Computed values

At the DFT (r2SCAN) level, LaAlZrO5 (Pbam) shows a conventional cell volume of 412.5 Å³ and a number of formula units Z of 4.